Task: estimate the r²SCAN result for TiTa3S8 [#10].
Answer: photon-energy span of the hyperbolic band 0.18 eV, chroma C* 22, L* value 72, redness (a*) -6, CIE 1976 colour parameter b* 21 and minimum plasma energy over polarizations 1.26 eV

Task: estimate the r²SCAN result for Sc3Co2Ga9 [#71].
Answer: photon-energy span of the hyperbolic band 0.00 eV, chroma C* 3, L* value 79, redness (a*) 1, CIE 1976 colour parameter b* 3 and minimum plasma energy over polarizations 1.47 eV

Q: What does r²SCAN give for V3Co [Pm-3n]?
A: The photon-energy span of the hyperbolic band is 0.00 eV, the chroma C* is 6, the L* value is 87, the redness (a*) is -3, the CIE 1976 colour parameter b* is 6 and the minimum plasma energy over polarizations is 3.51 eV.

Task: estimate the r²SCAN result for PdAuO2 [#12].
Answer: photon-energy span of the hyperbolic band 0.00 eV, chroma C* 10, L* value 66, redness (a*) 1, CIE 1976 colour parameter b* 10 and fraction of incident solar radiation absorbed by a flat surface 61 %